Computed values

At the BEEF-vdW level, CuPd2Sn intermetallic (space group No. 225) shows a cell volume of 259.7 Å³ and a number of atoms in the cell of 16.
According to DFT-LDA, ZrSi5N8 (space group No. 6) has a unit-cell volume (14 atoms) of 158.2 Å³ and a volume per atom of 11.30 Å³.
According to DFT (PBE), C15 HfNi2 (space group Fd-3m) has a unit-cell volume (24 atoms) of 331.7 Å³.
At the MACE-MPA-0 (machine-learned potential) level, BaZrCu (space group P4/nmm) (remark: doubtful: it relaxed to a cell whose proportions differ from the given one's by over 8%) shows a unit cell volume of 175.2 Å³ and a number of atoms in the cell of 6.
According to r²SCAN+D4, the copper oxide Cu2O (space group No. 225) has a cell volume V of 131.1 Å³, a number of atoms in the cell of 12 and a volume per atom of 10.93 Å³.
At the r²SCAN+rVV10 level, the lithium hafnium sulfide Li4Hf3S8 (space group No. 166) shows a conventional cell volume (hexagonal axes) of 831.6 Å³, a number of formula units Z of 3 and a volume per atom of 18.48 Å³.
At the r2SCAN meta-GGA level, MgSi (space group Pnma) shows a volume of the unit cell of 150.9 Å³ and a number of atoms in the cell of 8.
According to DFT-LDA, MgHfPd2 intermetallic (space group No. 225) has a volume of the unit cell of 258.5 Å³ and a number of atoms in the cell of 16.
According to DFT (PBEsol), Hf5ZrCu10 intermetallic (space group No. 107) has a cell volume V (32 atoms) of 482.1 Å³.
According to DFT (PBEsol), Ti3Co5 intermetallic (space group No. 229) has a cell volume V of 189.2 Å³ and a number of atoms in the cell of 16.
At the DFT (PBEsol) level, half-Heusler BiPtCe shows a unit cell volume (Z = 4) of 309.3 Å³ and a volume per atom of 25.77 Å³.
According to r2SCAN meta-GGA, Lu2MnPt2 intermetallic (space group No. 65) has a unit cell volume of 211.6 Å³ and a number of atoms in the cell of 10.
According to r²SCAN+rVV10, the scandium rhodium phosphide ScRhP (space group No. 62) has a volume of the unit cell of 179.6 Å³ and a number of atoms in the cell of 12.
According to r2SCAN meta-GGA, the indium ruthenium vanadium oxide In12RuV3O28 (space group No. 44) has a unit cell volume (88 atoms) of 1060 Å³ and a volume per atom of 12.04 Å³.
According to DFT (PBEsol), Ir2SnPb3 intermetallic (space group No. 224) has a volume of the conventional unit cell (Z = 2) of 279.3 Å³.
According to r2SCAN meta-GGA, Ti5Nb2Mo5 intermetallic (space group No. 12) has a unit cell volume (24 atoms) of 390.7 Å³.
According to r2SCAN meta-GGA, TiTaGe2Si2 (space group C2) has a volume of the unit cell of 180.8 Å³ and a number of formula units Z of 2.
According to r2SCAN meta-GGA, La4CoPt intermetallic (space group No. 15) has a unit-cell volume of 715.9 Å³, a number of formula units Z of 4 and a volume per atom of 29.83 Å³.
According to r2SCAN meta-GGA, the terbium iron carbide Tb2Fe17C (space group No. 12) has a unit-cell volume of 530.8 Å³ and a number of atoms in the cell of 40.
According to r²SCAN+rVV10, the lead zinc tin oxide PbZn4Sn3O12 (space group No. 146) has a unit cell volume (hexagonal axes, 60 atoms) of 684.0 Å³.
At the r2SCAN meta-GGA level, SnGeF6 (space group No. 12) shows a cell volume V of 211.0 Å³ and a number of formula units Z of 2.
At the vdW-DF-cx level, La2RhRuI2 (space group P-3m1) shows a cell volume (12 atoms) of 371.0 Å³.
According to PET-OMat-S (machine-learned potential), the silver zinc vanadium oxide AgZnVO4 (space group No. 82) has a volume of the conventional unit cell of 224.5 Å³ and a number of atoms in the cell of 14.
At the optB86b-vdW level, GaSCl (space group P-3m1) shows a cell volume V (Z = 2) of 142.5 Å³ and a volume per atom of 23.75 Å³.